We ran r2SCAN+rVV10 on the 155Gd Mössbauer spectrum of NaCl-type GdSb and found that its gadolinium isomer shift δIS (rel. to source in SmPd3 matrix) is 0.56 mm/s, its e²qQ for Gd is -0.09 mm/s, its principal EFG component Vzz at the Gd site is -0.195 ×10²¹ V/m² and its electric field gradient asymmetry η at the gadolinium nucleus is 0.00.

When the 155Gd Mössbauer spectrum of GdTl (space group P4/mmm) is calculated with DFT-r2SCAN, the gadolinium isomer shift δIS (rel. to source in SmPd3 matrix) is 0.42 mm/s, the e²qQ for Gd is 0.54 mm/s, the principal EFG component Vzz at the Gd site is 1.24 ×10²¹ V/m² and the electric field gradient asymmetry η at the gadolinium nucleus is 0.00.

We ran DFT-r2SCAN on the 155Gd Mössbauer spectrum of Li2GdIO6 (space group R-3) and found that its gadolinium isomer shift δIS (rel. to source in SmPd3 matrix) is 0.55 mm/s, its e²qQ for Gd is -8.26 mm/s, its principal EFG component Vzz at the Gd site is -18.8 ×10²¹ V/m² and its electric field gradient asymmetry η at the gadolinium nucleus is 0.00.